Calculated properties

* Al2GaN3 in I4/mmm, uniaxial strain ε = +3% along [100]: PBEsol atomic volume 8.9 Å³/atom
* TiNbMo2 in Imm2, (010) surface, 6.6 Å film: PBE near-Fermi-level density of states (DOS, window half-width ≈ 0.2 eV) 1.317 states/eV per atom
* L12 Pt3Mg: r2SCAN bulk resistivity at room temperature 13.0 micro-ohm cm
* Al4Os3Ru in Im-3m: PBEsol formation energy from the elements -0.44 eV/atom
* zinc-blende gallium nitride in F-43m: HSE06@PBE theoretical maximum gap around the Fermi energy 3.037 eV, theoretical highest occupied to lowest unoccupied eigenvalue gap 3.037 eV; vs experimental value: band gap 3.3 eV (cubic)
* CdAl2SeS3 in P21: HSE06 theoretical smallest direct gap 3.66 eV
* Sn3RhRu5Mg3 in I-4m2: r2SCAN theoretical VBM–CBM gap 0.00 eV
* IrSnS in P2_1/c: r2SCAN+rVV10 formation energy from the elements -0.53 eV/atom
* VClF2 in I41/amd: r2SCAN density 2.64 g/cm3, cohesive energy (E_coh) 4.66 eV/atom
* TaWMo2 in F-43m: PBEsol elastic stiffness coefficient c44 103.5 GPa, unscreened plasma energy averaged over polarisation directions 7.097 eV, bulk resistivity × MFP, directional mean 8.444 10⁻¹⁶ Ω m², Poisson's ratio from the Hill-averaged bulk and shear moduli 0.308, isotropic aggregate VP 5.466 km s⁻¹, transverse elastic wave velocity in the polycrystal 2.877 km s⁻¹
* CuLi2Sb in F-43m, uniaxial strain ε = -1% along [111]: PBEsol softest optical mode frequency at q = 0 (negative if unstable) 130.6 cm-1, directionally averaged lattice thermal conductivity κL at 300 K 4.562 W/m·K, κ_lat ⊥ c at 300 K 4.377 W/m·K, c-axis κ_lat at 300 K 4.933 W/m·K, mean phonon thermal conductivity κph at 300 K, excluding phonon-isotope scattering 4.600 W/m·K
* Pb3Nb2SnO9 in Pm: rSCAN formation energy from the elements -2.09 eV/atom